Calculated properties

formula	symmetry	theory	result
NaBS2	R-3c	the RPA on formation and cohesion (on r2SCAN's orbitals)	cohesive energy by the RPA 3.96 eV per atom; formation energy by the RPA -0.95 eV per atom
Mg2Ni6B	Fm-3m	the RPA on formation and cohesion (on r2SCAN's orbitals)	cohesive energy by the RPA 3.99 eV per atom; formation energy by the RPA -0.23 eV per atom
Fe11Si5	Pm-3m	the RPA on formation and cohesion (on r2SCAN's orbitals)	cohesive energy by the RPA 4.52 eV per atom; formation energy by the RPA -0.226 eV per atom
CuScS2	P3m1	the RPA on formation and cohesion (on r2SCAN's orbitals)	cohesive energy by the RPA 4.64 eV per atom; formation energy by the RPA -1.48 eV per atom
SrPd	Cmcm	the RPA on formation and cohesion (on r2SCAN's orbitals)	cohesive energy by the RPA 3.16 eV per atom; formation energy by the RPA -0.61 eV per atom
Al2SbP	I-42d	the RPA on formation and cohesion (on r2SCAN's orbitals)	cohesive energy by the RPA 3.66 eV per atom; formation energy by the RPA -0.53 eV per atom
Be4SbO7	F-43m	the RPA on formation and cohesion (on r2SCAN's orbitals)	cohesive energy by the RPA 5.10 eV per atom; formation energy by the RPA -2.38 eV per atom
MnFe2Ga3	Cmmm	the RPA on formation and cohesion (on r2SCAN's orbitals)	cohesive energy by the RPA 3.37 eV per atom